DFT results

crystal & symmetry & case & theory & remark & result \\
\hline
molybdenite (MoS2) & P63/mmc, No. 194 & fluorine-on-sulfur substitution (FS), in the growth that favours it most & r²SCAN+rVV10 with HSE06 band edges & The perfect crystal gains by a distortion that a defect or a carrier set off in another calculation, so it is probably unstable at 0 K, and these numbers are for the undistorted form & formation energy with Fermi level at valence band top (charge +1) 0.66 eV; formation energy with Fermi level at valence band top (charge 0) 1.37 eV; formation energy with Fermi level at valence band top (charge -1) 2.71 eV \\
KCu2NbSe4 & #40 & Ho dopant on a Cu site, Wyckoff position 4b at (0.25, 0.39, 0.25), most favourable chemical potential limit for the defect & r²SCAN+rVV10 with HSE06 band edges & further charges may be stable & formation energy with Fermi level at valence band top (charge +2) 1.21 eV; formation energy with Fermi level at valence band top (charge +1) 2.17 eV; formation energy with Fermi level at valence band top (charge 0) 3.66 eV; formation energy with Fermi level at valence band top (charge -1) 5.61 eV \\
BiZnO3 & R3, No. 146 & hydrogen at an interstitial site (H(i)), in equilibrium with the phases into which the crystal would decompose & r²SCAN with HSE06 band edges & further charges may be stable & formation energy with Fermi level at valence band top (charge +1) -0.29 eV; formation energy with Fermi level at valence band top (charge -1) 1.67 eV \\
Dy2ZnS4 & Pnma, No. 62 & lithium-on-zinc substitution (LiZn), in the growth that favours it most & r²SCAN with HSE06 band edges & further charges may be stable & formation energy with Fermi level at valence band top (charge +1) 1.40 eV; formation energy with Fermi level at valence band top (charge 0) 1.23 eV; formation energy with Fermi level at valence band top (charge -1) 1.63 eV \\